Calculated properties

formula	space group	system	method	remark	result
MgIn2GeN4	I-42m	-1% biaxial strain in the (100) plane	r²SCAN	-	minimum optical phonon frequency ω_min at the Γ point (imaginary modes negative) 143.3 cm-1
Sm3RuO7	Amm2	-	r²SCAN	-	conduction-band effective mass 3.20 mₑ
SrMgZnF6	P312	+1% biaxial strain in the (0001) plane	r²SCAN	-	total energy per atom referenced to zero strain 0.776 meV atom⁻¹; ⟨σ_∥⟩ (tension positive) 1.101 GPa
FeCoSi2	P21	-	r²SCAN	-	Fe 3d partial density of states at the Fermi level per eV per Fe atom 0.37; Co 3d partial density of states at the Fermi level per eV per Co atom 0.10; Si 3p partial density of states at the Fermi level per eV per Si atom 0.023
Al2CrS4	I-4	at 300 K	r²SCAN	-	single-grain lattice thermal conductivity κ_l (a axis, 100 nm grain) 3.9 W m-1 K-1; b-axis lattice thermal conductivity of a single 100 nm grain 3.9 W m-1 K-1; phonon thermal conductivity in the c direction inside one 100 nm grain 3.7 W m-1 K-1
ZnZr(SO4)3	R3c	electrons	HSE06 + spin-orbit coupling	-	thermoelectric power (TEP) at 600 K with doping of 1e+18 per cubic centimetre -752 uV/K; thermoelectric power (TEP) at 600 K with doping of 1e+19 per cubic centimetre -553 uV/K; thermoelectric power (TEP) at 600 K with doping of 1e+20 per cubic centimetre -354 uV/K; thermoelectric power (TEP) at 600 K with doping of 1e+21 per cubic centimetre -152 uV/K
Na4P4O8N4H4·2H2O(1 0 0) slab	C2/c	outermost layer half a layer of Na2H2, subsurface O, from the bulk band edges	HSE	-	valence band maximum below the vacuum level 5.54 eV
NiCu7	Fm-3m	on the lattice of PdCu7	r²SCAN	-	N(E) within ~0.2 eV of E_F 0.320 states/eV per atom; maximum site-projected spin moment 0.000 Bohr magnetons
Ti2Rh3Ir3	Pmmm	-	r²SCAN	-	titanium 3d occupation number per atom 2.8; centroid of the occupied Ti 3d PDOS (E_F = 0) -2.48 eV; rhodium 4d occupation number per atom 8.2; centroid of the occupied Rh 4d PDOS (E_F = 0) -2.92 eV; iridium 5d occupation number per atom 7.9; centroid of the occupied Ir 5d PDOS (E_F = 0) -3.21 eV
beta-Ga2O3	C2/m	Ca on Ga's site next to Fe on Ga's site	HSE	shallow levels aren't counted	q_max (most positive stable charge) 1 e; lowest stable q -1 e
Ba3PdAs4	Immm	-	r2SCAN+rVV10	-	ΔE_f -1.07 eV/atom
Ce3BiGe4O16	C222	-	r²SCAN	-	volume per atom 13.5 A^3/atom
AlB2(10-11) deposited on Ni2Si(001), coincidence cell 4	-	-	r2SCAN+rVV10	-	work of separation per unit area 2.92 J/m2; shortest nearest-neighbour distance across the interface 2.05 Å; ΔΦ (film relative to the substrate) -0.405 eV
BaYGe4N7	P63mc	p-type transport	r2SCAN + spin-orbit coupling	-	thermoelectric power (TEP) at 900 K with doping of 1e+18 per cubic centimetre 800 uV/K; thermoelectric power (TEP) at 900 K with doping of 1e+19 per cubic centimetre 601 uV/K; thermoelectric power (TEP) at 900 K with doping of 1e+20 per cubic centimetre 403 uV/K; thermoelectric power (TEP) at 900 K with doping of 1e+21 per cubic centimetre 204 uV/K
CrAsO4	Pnma	Cr 2p3/2 core level	r2SCAN+U	-	electron binding energy with the valence band edge E_v taken as zero 577.27 eV
CsYIn2Br3Cl3	P1	-	GGA-PBEsol	-	static dielectric constant κ 11.8
Pd(IO3)2	Pbca	Nd on Pd's site	HSE	further charges may be stable; 4f levels left out	trap level E_t − E_v (+/0) 2.04 eV; trap depth E_c − E_t (+/0) 0.81 eV
ZrZnAsN	Pmmn	-	r²SCAN	-	density ρ 5.76 g/cm3; formation energy with respect to competing phases 36 meV atom⁻¹; cohesive energy E_c 4.76 eV/atom
TbHoO2Br2	P4mm	-	r2SCAN+rVV10 shifted to the HSE06 gap	4f levels left out	photon energy hν at the 1 per micron onset of direct absorption 6.06 eV; theoretical offset of the absorption onset above the band gap 0.49 eV; photon energy hν at the 10 per micron onset of direct absorption 6.50 eV; absorption coefficient at 589 nm from direct transitions 0.00 per μm; theoretical maximum power conversion efficiency of a 0.5 μm thick solar cell from direct absorption 0.0 %
Rb3Ag2AuCl6	C2/m	on the lattice of K3Ag2AuCl6	r²SCAN	-	minimum optical phonon frequency ω_min at the Γ point (imaginary modes negative) -33.15 cm-1
CuAl5Te8	P-42m	-	DD-r2SCANH with spin-orbit coupling	-	theoretical E_g 1.82 eV
GdYCu2O4	R-3m	-	r²SCAN	-	volume per atom 15.7 A^3/atom
HInO2	R3m	-	RPA@r2SCAN	-	ΔE_f -1.53 eV/atom
K6AlP3	P21/m	-	r2SCAN+rVV10	-	E above hull 0.0 meV atom⁻¹; cohesive energy E_c 2.54 eV/atom; density ρ 2.06 g/cm3